Computed values

| crystal | symmetry | method | remark | result |
|---|---|---|---|---|
| C$_3$LiNiO$_6$ | P$\bar{3}$1m | r²SCAN+U | - | cell volume (22 atoms) 385.2 Å³ |
| Al$_2$CoCu | P4/mmm | DFT (PBE) | - | cell volume 50.20 Å³; number of formula units Z 1 |
| hafnium zirconate | I4$_1$/a | M06-SX | - | cell volume (24 atoms) 268.2 Å³ |
| O$_6$SbSr$_2$Ta | I4/m | SevenNet-0 (machine-learned potential) | - | cell volume (Z = 2) 294.9 Å³ |
| AlCd$_3$Pt$_4$ | I4/mmm | r²SCAN+rVV10 | - | cell volume 258.3 Å³; number of formula units Z 2 |
| C$_{14}$H$_{21}$NO$_2$S | P1 | r²SCAN+rVV10 | - | cell volume 679.4 Å³; number of atoms in the cell 78 |
| Cd$_4$KP$_3$ | R$\bar{3}$m | PET-OMat-S (machine-learned potential) | - | cell volume (hexagonal axes, 24 atoms) 606.6 Å³ |
| Ba$_{14}$Mn$_{14}$O$_{31}$W | F23 | r²SCAN+U | - | cell volume (Z = 4) 4447 Å³ |
| Al$_3$CuN$_5$P | P2$_1$ | r2SCAN meta-GGA | - | cell volume (Z = 4) 404.0 Å³ |
| Al$_3$CoNi$_3$ | Imm2 | EAM (force field) | doubtful: it relaxed to a cell whose proportions differ from the given one's by over 8% | cell volume (14 atoms) 186.9 Å³ |
| C$_{18}$H$_{10}$Br$_2$O$_2$S$_2$ | P2$_1$/c | r²SCAN+D3(BJ) | - | cell volume 786.6 Å³; number of formula units Z 2 |
| Mn$_3$P$_4$Rh$_3$Sc | P$\bar{6}$m2 | r2SCAN meta-GGA | - | cell volume 153.2 Å³; number of atoms in the cell 11 |
| AlY$_3$ | Pm$\bar{3}$m | DFT (PBEsol) | - | cell volume (Z = 1) 104.6 Å³ |
| BBaF$_4$I | F$\bar{4}$3m | revPBE | - | cell volume (28 atoms) 597.7 Å³ |
| TiNbCrIr | F-43m | r2SCAN meta-GGA | - | cell volume (16 atoms) 237.4 Å³ |
| Ti3FeRh2 | P4/mmm | HSE06 hybrid DFT | - | cell volume 84.09 Å³; number of atoms in the cell 6; volume per atom 14.01 Å³ |